{"formula": "tetragonal Al5GaP6", "sg": "P-4m2", "xc": "DFT-PBEsol", "lowest optical phonon at the zone centre (negative if imaginary) [cm⁻¹]": 77.14, "mean lattice thermal conductivity at 300 K [W/(m K)]": 41.79, "lattice thermal conductivity across the c axis at 300 K [W/(m K)]": 47.66, "lattice thermal conductivity along the c axis at 300 K [W/(m K)]": 30.04, "mean lattice thermal conductivity at 300 K with a single isotope of each element [W/(m K)]": 42.26}
{"formula": "tetragonal ZnCd4Te5", "sg": "I-4m2", "xc": "Stillinger-Weber (force field)", "lowest optical phonon at the zone centre (negative if imaginary) [cm⁻¹]": 37.97}
{"formula": "monoclinic GaAgRbF6", "sg": "C2", "xc": "DFT-r2SCAN", "lowest optical phonon at the zone centre (negative if imaginary) [cm⁻¹]": 37.15}
{"formula": "tetragonal ZnNi6W", "sg": "P4/mmm", "xc": "DFT-HSE06", "lowest optical phonon at the zone centre (negative if imaginary) [cm⁻¹]": 129.1}